DFT results

Formula & Symmetry & System & lab value & Theory & Computed band-gap energy [eV] \\
\hline
AuBaSn & - & film, in (112̄0) orientation,, about 12 Å thick, with Ge for the outermost Sn & - & DFT-HSE06 & 0.00 \\
ordered Hf₀.₅Ti₀.₅O₂ & I4₁md, #109 & - & Hf0.5Ti0.5O2 (orthorhombic, Pbcn): optical gap = 3.42 eV (film, annealed, indirect allowed transition, XPS Hf:Ti 0.38:0.62, optical absorption) & DD-PBE0+SOC & 4.11 \\
Bi₃CaSr & Pnna, #52 & - & - & r²SCAN+rVV10 & 0.00 \\
Be₂MgO₃ & Imm2, #44 & - & - & HSEsol & 6.87 \\
Ba2SrMg2As4 & C2/m & - & - & M06-SX & 0.60 \\
C2Cl4 & P21/c & at 2 GPa & - & B1WC & 4.69 \\
F₄LiTl & I4₁/a, #88 & - & - & DFT-r2SCAN & 3.42 \\
As₂Ba₄O & I4mm, #107 & - & - & DFT-HSE06 & 1.23 \\
Ga₅InP₆ & P4̄m2, #115 & on the lattice of InGa5As6 & - & HSEsol & 1.38 \\
Cu₂SSe₂Sn & Cmc2₁, #36 & - & - & DFT-HSE06 & 0.44 \\
AuBiS₂ & R3̄m, #166 & -1.5% biaxial strain in the (0001) plane & - & DFT-HSE06 & 1.41 \\
Bi₂O₃ & P3̄m1, #164 & - & Bi2O3 (α, monoclinic, P21/c): band gap = 2.8 eV & evGW@r²SCAN & 1.85 \\
AgCl₂I & C2/m, #12 & - & - & DFT-HSE06 & 1.69 \\
Rb4KNp3O12 & I4/mmm & - & - & r²SCAN+U & 1.52 \\
SbSe₄Y₅ & Immm, #71 & - & - & DFT-HSE06 & 0.00 \\
GaMo₃S₈V & R3m, #160 & - & - & DFT-HSE06 & 0.67 \\